Calculated properties

r2SCAN+U+rVV10 run on lepidocrocite (FeO(OH)) in Cmc2_1 finished: net moment per magnetic atom with spins free to turn = 0.00 μB